Mg4CuIn (C2/c) by r2SCAN => free-carrier plasma energy without interband screening 5.53 eV, smallest principal Drude plasma energy ħω_p 5.01 eV, lowest volume plasmon energy Ep 11.24 eV, −Re(ε)/Im(ε) at a wavelength of 633 nm 1.2, solar absorptivity of the opaque material 19 %, fraction of daylight transmitted by a 10-nm-thick film 18 %
tetragonal La2Pt3AuAl4 (P-4m2) by r2SCAN => free-carrier plasma energy without interband screening 4.50 eV, smallest principal Drude plasma energy ħω_p 2.99 eV, lowest volume plasmon energy Ep 13.16 eV, −Re(ε)/Im(ε) at a wavelength of 633 nm 0.64, solar absorptivity of the opaque material 36 %, fraction of daylight transmitted by a 10-nm-thick film 35 %
Mg2Bi (I4/mmm) by r2SCAN => free-carrier plasma energy without interband screening 3.30 eV, smallest principal Drude plasma energy ħω_p 2.87 eV, lowest volume plasmon energy Ep 12.77 eV, solar absorptivity of the opaque material 45 %, fraction of daylight transmitted by a 10-nm-thick film 17 %, hyperbolic bandwidth 0.00 eV
tetragonal Y2Sb (I4/mmm) by r2SCAN+rVV10 => free-carrier plasma energy without interband screening 2.87 eV, smallest principal Drude plasma energy ħω_p 2.16 eV, lowest volume plasmon energy Ep 14.15 eV, solar absorptivity of the opaque material 56 %, fraction of daylight transmitted by a 10-nm-thick film 42 %, hyperbolic bandwidth 0.00 eV
tetragonal YZr2Rh (P4mm) by r2SCAN => free-carrier plasma energy without interband screening 3.75 eV, smallest principal Drude plasma energy ħω_p 3.11 eV, lowest volume plasmon energy Ep 11.90 eV, −Re(ε)/Im(ε) at a wavelength of 633 nm 0.29, solar absorptivity of the opaque material 40 %, fraction of daylight transmitted by a 10-nm-thick film 26 %
In15GaBi4 (P4/mmm) by r2SCAN+rVV10 => free-carrier plasma energy without interband screening 6.50 eV, lowest volume plasmon energy Ep 11.30 eV, −Re(ε)/Im(ε) at a wavelength of 633 nm 1.2, solar absorptivity of the opaque material 15 %, fraction of daylight transmitted by a 10-nm-thick film 12 %, hyperbolic bandwidth 0.00 eV
tetragonal V5Mo4Cr (P4/mmm) by r2SCAN => free-carrier plasma energy without interband screening 6.57 eV, smallest principal Drude plasma energy ħω_p 5.59 eV, lowest volume plasmon energy Ep 11.21 eV, solar absorptivity of the opaque material 34 %, fraction of daylight transmitted by a 10-nm-thick film 14 %, hyperbolic bandwidth 0.00 eV
monoclinic Zr6C2NS3 (C2/m) by r2SCAN => free-carrier plasma energy without interband screening 4.04 eV, smallest principal Drude plasma energy ħω_p 1.42 eV, lowest volume plasmon energy Ep 20.20 eV, solar absorptivity of the opaque material 47 %, fraction of daylight transmitted by a 10-nm-thick film 42 %, hyperbolic bandwidth 0.13 eV